trigonal KNaAg₂Se₂ (P3̄m1, #164) by r2SCAN+rVV10 => mean Bader charge on potassium atoms 0.80 e, mean Bader charge on sodium atoms 0.85 e, mean Bader charge on silver atoms 0.13 e, mean Bader charge on selenium atoms -0.95 e
monoclinic KYCuBr₆ (C2, #5) by r2SCAN+U+rVV10 => mean Bader charge on potassium atoms 0.86 e, mean Bader charge on yttrium atoms 2.09 e, mean Bader charge on copper atoms 0.85 e, mean Bader charge on bromine atoms -0.63 e
monoclinic CsKFe₂S₄ (C2, #5) by r2SCAN+rVV10 => mean Bader charge on cesium atoms 0.81 e, mean Bader charge on potassium atoms 0.86 e, mean Bader charge on iron atoms 1.10 e, mean Bader charge on sulfur atoms -0.97 e
triclinic BaCa₃Pt (P1̄, #2) by r2SCAN+rVV10 => mean Bader charge on barium atoms 0.74 e, mean Bader charge on calcium atoms 0.75 e, mean Bader charge on platinum atoms -2.98 e